{"compound": "Fe1 I4 Na1", "space_group": "I-4", "method": "PBEsol", "remark": "not the ground state", "magnetic moment [μB per atom]": 0.83}
{"compound": "B2 Ba1 O6 Zr1", "space_group": "R-3", "system": "silicon substituting for boron", "method": "r2SCAN with HSE06 band edges", "unpaired electrons (charge +1)": 0.00, "unpaired electrons (charge 0)": 1, "unpaired electrons (charge -1)": 0.00}